Simulation summary

| Formula | Space group | Theory | Result |
|---|---|---|---|
| IOSc | P4/nmm, No. 129 | r2SCAN+D4 | unit cell volume 126.4 Å³; number of atoms in the cell 6 |
| CsCl | P63/mmc | PBEsol | unit cell volume (Z = 2) 202.2 Å³ |